r²SCAN+rVV10 and r²SCAN predicts that orthorhombic Ba3PtSe2 (barium platinum selenide) (No. 71) has an average longitudinal optical (LO) phonon energy of 18 meV.
r²SCAN+rVV10 and r²SCAN gives trigonal CdZnSe2 (cadmium zinc selenide) (No. 156) an average longitudinal optical (LO) phonon energy of 28 meV.
r2SCAN gives Tl3AsO4 (P63) an average longitudinal optical (LO) phonon energy of 27 meV.
r2SCAN gives orthorhombic Na2PdS2 (sodium palladium sulfide) (No. 36) an average longitudinal optical (LO) phonon energy of 27 meV.
r²SCAN+rVV10 and r²SCAN predicts that monoclinic Sr2Mg2As3 (strontium magnesium arsenide) (No. 12) has an average longitudinal optical (LO) phonon energy of 25 meV.
r²SCAN+rVV10 and r²SCAN gives tetragonal Cd4BeTe5 (cadmium beryllium telluride) (No. 82) an average longitudinal optical (LO) phonon energy of 22 meV.
r2SCAN predicts that orthorhombic InY2SbO7 (No. 74) has an average longitudinal optical (LO) phonon energy of 60 meV.
r2SCAN gives orthorhombic dicalcium stannate (No. 74) an average longitudinal optical (LO) phonon energy of 68 meV.